First-principles data

We ran DFT (r2SCAN) on the monoclinic Ba8NiPdAu2 (010) surface (P2/m) (top layer Ba2Au, then Ba2Pd) and found that its workfunction is 2.44 eV. We ran MVS on the cubic MgFeIr2 (110) surface (Fm-3m) (6.4 Å slab) (remark: doubtful) and found that its workfunction is 4.38 eV. When the hexagonal ScMn6GaGe5 (0001) surface (P-6m2) is calculated with DFT (r2SCAN), the workfunction is 4.63 eV. We ran DFT (PBEsol) on the (10-14) surface of Ti2VMo2C4 (P-3m1) and found that its workfunction is 4.06 eV. When the tetragonal CaCu2Ga8 (102) surface (I4/mmm) is calculated with DFT (r2SCAN), the workfunction is 4.02 eV. When the cubic Ca3Ir4Si4 (100) surface (I-43m) (top layer 3 Ca, then 2 Ir) is calculated with DFT (r2SCAN), the workfunction is 2.84 eV. We ran DFT (r2SCAN) on the (110) surface of CaSn3 (Pm-3m) (ending in half a plane of Sn over CaSn) and found that its workfunction is 3.77 eV. When the tetragonal La2InGe2 (100) surface (P4/mbm) is calculated with DFT (r2SCAN), the workfunction is 3.55 eV. We ran DFT (r2SCAN) on the trigonal HfTa2NbN4 (11-20) surface (P3m1) (4.5 Å slab) and found that its workfunction is 4.03 eV. We ran DFT (r2SCAN) on the tetragonal CoIr (111) surface (I41/amd) and found that its workfunction is 4.95 eV. When the tetragonal TiMo2Au (201) surface (P42/mmc) is calculated with DFT (r2SCAN), the workfunction is 4.20 eV. We ran DFT (r2SCAN) on the (111) surface of RhNi3 (Pm-3m) (4.1 Å film) and found that its workfunction is 5.05 eV.